Calculated properties

TiIrAu (space group C2/m, monoclinic), Ni_Ir, site fraction 1/12 | HSE06 (remark: doubtful: the cell isn't fully relaxed) | substitution energy: 0.4 eV
Al₂B₄PAs₅ (space group Cm, monoclinic), Sb_As (site 3 of 5), site fraction 1/15 | rSCAN (remark: doubtful: it includes the strain energy of another functional's geometry) | substitution energy: 0.9 eV
AsP₃ (space group Cm, monoclinic), Sn_As, site fraction 1/12 | rVV10 | substitution energy: 0.1 eV
Mg₂LaPt (space group Cmcm, orthorhombic), In_Mg, site fraction 1/12 | HSE06 | substitution energy: -0.5 eV
Ti₂CoCu₃Al₂ (space group Pm, monoclinic), Hg_Al (5-fold site), site fraction 1/8 | r2SCAN+rVV10+SOC (remark: doubtful: it includes the strain energy of another functional's geometry) | substitution energy: 1.1 eV
Ti₅Pt₃ (space group Cmmm, orthorhombic), Zn_Pt (next to 4 Pt and 8 Ti), site fraction 1/12 | PBEsol | substitution energy: 1.2 eV
HfNb2N3 (space group P-6m2), H substituting for N (site 1 of 3), 1 in 24 | r2SCAN | substitution energy: 3.2 eV
Mg₂AuZn₃ (space group R3̄m, rhombohedral), Cd_Mg, site fraction 1/8 | HSE06 (remark: doubtful: it includes the strain energy of another functional's geometry) | substitution energy: 0.4 eV